{"formula": "AgRu3O12", "sg": "#161", "xc": "r2SCAN meta-GGA", "net magnetization [T]": 0.034}
{"formula": "La5IrGe2", "sg": "#62", "xc": "r2SCAN meta-GGA", "net magnetization [T]": 0.009, "spin polarisation P(EF) [%]": -2}
{"formula": "La8Sn3Sb3", "sg": "#5", "xc": "r²SCAN+rVV10", "net magnetization [T]": 0.047, "spin polarisation P(EF) [%]": 4}
{"formula": "Na3Eu(CO3)3", "sg": "Ama2", "xc": "r2SCAN meta-GGA", "net magnetization [T]": 0.36}
{"formula": "Fe14ZnSi", "sg": "P4/mmm", "xc": "r2SCAN meta-GGA", "net magnetization [T]": 2.23, "spin polarisation P(EF) [%]": -39}
{"formula": "NiCr3(PO4)6", "sg": "#1", "xc": "r²SCAN+U", "net magnetization [T]": 0.11, "spin polarisation P(EF) [%]": 100}
{"formula": "MgFe2SbO6", "sg": "P1", "xc": "r²SCAN+U", "net magnetization [T]": 0.11}
{"formula": "UOCl2", "sg": "#55", "xc": "r²SCAN+U", "net magnetization [T]": 0.25}
{"formula": "MnAu4Zn3", "sg": "#139", "xc": "r2SCAN meta-GGA", "net magnetization [T]": 0.39, "spin polarisation P(EF) [%]": -2}
{"formula": "ScHfCo2", "sg": "#225", "xc": "r2SCAN meta-GGA", "net magnetization [T]": 0.21, "spin polarisation P(EF) [%]": 62}
{"formula": "FeCo", "sg": "#99", "xc": "r2SCAN meta-GGA", "net magnetization [T]": 2.42, "spin polarisation P(EF) [%]": -39, "experiment": "FeCo (phase not stated): saturation magnetisation = 2.45 T (nominal 50% Co binary alloy)"}
{"formula": "HfVPt6", "sg": "#123", "xc": "r2SCAN meta-GGA", "net magnetization [T]": 0.15, "spin polarisation P(EF) [%]": 41}
{"formula": "Ba6S5", "sg": "#12", "xc": "r²SCAN+rVV10", "net magnetization [T]": 0.028, "spin polarisation P(EF) [%]": -17}
{"formula": "KSr2NpBr8", "sg": "#10", "xc": "r²SCAN+U", "net magnetization [T]": 0.10}
{"formula": "CrTa2Te2Se4", "sg": "Pc", "xc": "r²SCAN+rVV10", "net magnetization [T]": 0.001, "spin polarisation P(EF) [%]": 0.0}
{"formula": "Tl2PbNp3O12", "sg": "#166", "xc": "r2SCAN meta-GGA", "net magnetization [T]": 0.038, "spin polarisation P(EF) [%]": 100}